Calculated properties

Task: estimate the r²SCAN result for the 99Ru Mössbauer spectrum of HfRu₄Sn₃ (space group #139).
Answer: Ru Mössbauer shift δ (w.r.t. Ru metal) -0.66 mm/s, nuclear quadrupole coupling constant of ruthenium 0.05 mm/s, zz component of the Ru electric-field-gradient tensor in its principal axis system 0.68 ×10²¹ V/m² and asymmetry parameter η of the Ru EFG tensor 0.53

Task: estimate the r²SCAN result for the 99Ru Mössbauer spectrum of Cu₂RuTa (space group #139).
Answer: Ru Mössbauer shift δ (w.r.t. Ru metal) -0.08 mm/s, nuclear quadrupole coupling constant of ruthenium -0.95 mm/s, zz component of the Ru electric-field-gradient tensor in its principal axis system -12.3 ×10²¹ V/m² and asymmetry parameter η of the Ru EFG tensor 0.00

Q: What does r²SCAN give for the 99Ru Mössbauer spectrum of Al₁₀CaRu₂ (space group #63)?
A: The Ru Mössbauer shift δ (w.r.t. Ru metal) is -0.33 mm/s, the nuclear quadrupole coupling constant of ruthenium is 0.25 mm/s, the zz component of the Ru electric-field-gradient tensor in its principal axis system is 3.23 ×10²¹ V/m² and the asymmetry parameter η of the Ru EFG tensor is 0.53.

Q: What does r²SCAN give for the 99Ru Mössbauer spectrum of Ag₃Br₂F₆Ru (space group #12)?
A: The Ru Mössbauer shift δ (w.r.t. Ru metal) is -0.03 mm/s, the nuclear quadrupole coupling constant of ruthenium is -0.29 mm/s, the zz component of the Ru electric-field-gradient tensor in its principal axis system is -3.70 ×10²¹ V/m² and the asymmetry parameter η of the Ru EFG tensor is 0.12.

Q: What does r²SCAN give for the 99Ru Mössbauer spectrum of Y3Ru2Rh (space group P4/mmm)?
A: The Ru Mössbauer shift δ (w.r.t. Ru metal) is -0.19 mm/s, the nuclear quadrupole coupling constant of ruthenium is 0.08 mm/s, the zz component of the Ru electric-field-gradient tensor in its principal axis system is 1.07 ×10²¹ V/m² and the asymmetry parameter η of the Ru EFG tensor is 0.00.